First-principles data

At the MACE-MPA-0 (machine-learned potential) level, HfS [F4̄3m, no. 216] shows a unit cell volume of 181.6 Å³ and a number of atoms in the cell of 8.

According to PET-OMAD-S (machine-learned potential), SrRu₂As₂ [I4/mmm, no. 139] has a unit cell volume of 190.3 Å³ and a number of atoms in the cell of 10.

At the r²SCAN level, Sc8OsAu2 [C2/m] shows a unit cell volume of 464.9 Å³, a number of formula units Z of 2 and a volume per atom of 21.13 Å³.

At the r2SCAN+rVV10 level, CsZnCrSe₃ [Cmcm, no. 63] shows a unit cell volume (Z = 4) of 619.7 Å³.

According to r2SCAN+rVV10, LuBr₂Cl [C2/m, no. 12] has a unit cell volume of 505.3 Å³ and a number of atoms in the cell of 16.

According to LDA, As₂Se₃ [R3̄m, no. 166] has a unit cell volume (hexagonal axes, Z = 3) of 337.8 Å³.

At the r²SCAN level, K₃Al(PO₄)₂ [C2/m, no. 12] shows a unit cell volume (28 atoms) of 357.8 Å³.

At the r²SCAN level, TaFeAl₂ [C2/m, no. 12] shows a unit cell volume (160 atoms) of 2293 Å³ and a volume per atom of 14.33 Å³.

According to GGA-PBEsol, fergusonite LaNbO₄ [C2/c, no. 15] has a unit cell volume (Z = 4) of 325.8 Å³ and a volume per atom of 13.58 Å³.

At the CHGNet 0.3.0+D3(BJ) (machine-learned potential) level, Rh2O3(II)-type In₂O₃ shows a unit cell volume of 251.4 Å³, a number of atoms in the cell of 20 and a volume per atom of 12.57 Å³.

According to BEEF-vdW, Mo₂PtCu [Pmm2, no. 25] has a unit cell volume of 59.54 Å³ and a number of atoms in the cell of 4.

According to r²SCAN, Sc₅Hf₂Zr₄ [C2/m, no. 12] has a unit cell volume of 515.2 Å³, a number of atoms in the cell of 22 and a volume per atom of 23.42 Å³.